Simulation summary

Compound; Symmetry; Case; Functional; Remark; Result
tetragonal KLiAgSbS4; P-42_1m, tetragonal; -; r2SCAN+rVV10; -; net spin moment 0.00 Bohr magnetons per atom
trigonal BaCa2Te3 (10-12) surface; P-3m1, trigonal; terminated by Te over BaCa2Te, from the bulk band edges; r2SCAN+rVV10; -; surface electron affinity 2.89 eV
Ta2Nb3C4; C2/m; -; r2SCAN meta-GGA; -; "ε′(633 nm) 1.3; imaginary part of the dielectric function at 633 nm 23"
hexagonal digallium trisulfide (10-10) surface; -; terminated by Ga over Ga3S6; r2SCAN meta-GGA; -; direction-averaged surface stress (tensile positive) 0.1 N/m
orthorhombic Ti2PdZn3; Fmmm, orthorhombic; -; r2SCAN meta-GGA; -; "log-log slope of magnetic moment versus volume 3.70; modulus of hydrostatic compression 119 GPa"
monoclinic NaFe(SeO4)2; C2/m, monoclinic; -; r2SCAN+U; -; "largest phonon frequency in the Brillouin zone 991 1/cm; frequency of the highest longitudinal optical (LO) mode at the Γ point 991 1/cm; phonon band centre 388 1/cm; Debye characteristic temperature from the first moment of the phonon spectrum 744 K; largest gap in the vibrational density of states (VDOS) 247 1/cm; vibrational zero-point energy 72.1 meV atom⁻¹"
hexagonal Rb2TiSi3O9; P6_3/m, hexagonal; positive charge carriers (holes); HSE06 + SOC; -; "peak thermoelectric power factor per relaxation time at 300 K 16 ×10¹⁰ W/(m K² s); peak thermoelectric power factor per relaxation time at 600 K 26 ×10¹⁰ W/(m K² s); peak thermoelectric power factor per relaxation time at 900 K 29 ×10¹⁰ W/(m K² s)"
trigonal Ba5Ta4O15; P-3m1, trigonal; -; r2SCAN+rVV10; -; "mass density 8.04 g/cm^3; energy above the convex hull of competing phases -55 meV atom⁻¹; cohesive energy E_c 7.02 eV atom⁻¹"
hexagonal WRu3; P6_3/mmc, hexagonal; -; HSE06 hybrid DFT; -; density of electronic states g(E) within roughly 0.2 eV on either side of the Fermi level 0.852 states/eV per atom
monoclinic La2TcO6; P2_1/c, monoclinic; -; r2SCAN meta-GGA; -; E_f -2.79 eV atom⁻¹
kesterite Ag2ZnSnTe4; -; biaxial ε_∥ = +1.5%, (001) plane; PET-OMat-S (machine-learned potential); -; lowest q = 0 optical phonon frequency ν_opt (minus sign if imaginary) 30.41 1/cm
Mg2Ir2Si; P4/mbm; (100) surface, 6.1 Å film; TM; -; calculated electronic band gap 0.00 eV
MnTi2O5; Cmcm; -; r2SCAN+U and HSE06; -; "ν of the strongest IR band 377 1/cm; intensity of the strongest infrared line 3170 km/mol; summed IR intensity ΣI_IR 11291 km/mol; max. polar LO freq. 844 1/cm"
orthorhombic Ag3(PF6)F2; C222, orthorhombic; positive charge carriers (holes); HSE06 + SOC; The holes are so heavy that they may hop rather than move in bands, which the calculation assumes; "thermopower S with 1e+18 carriers/cm³ at 300 K 773 uV/K; thermopower S with 1e+19 carriers/cm³ at 300 K 574 uV/K; thermopower S with 1e+20 carriers/cm³ at 300 K 376 uV/K; thermopower S with 1e+21 carriers/cm³ at 300 K 183 uV/K"
trigonal Hf2N2S (0001) deposited on cubic Ge (111); -; -; r2SCAN+rVV10; -; "work of separation per unit area 0.971 J m⁻²; minimum distance across the interface d_min 2.03 Å; interface dipole -0.464 eV"
rhombohedral Sr2PdZnAl6; R-3, rhombohedral; -; r2SCAN meta-GGA; -; "reflectivity at 450 nm 60 %; reflectivity at 550 nm 59 %; reflectivity at 633 nm 59 %; reflectivity at 650 nm 59 %"